DFT results

kaolinite Al2Si2O9H4 / r²SCAN, static, by perturbation theory / largest static nonlinear optical coefficient d for parallel polarisations: 0.89 pm/V / static powder d_eff: 0.39 pm/V
orthorhombic LiZnAsO4·H2O [Pna2_1] / r²SCAN, static, by perturbation theory / largest static nonlinear optical coefficient d for parallel polarisations: 0.44 pm/V / static powder d_eff: 0.27 pm/V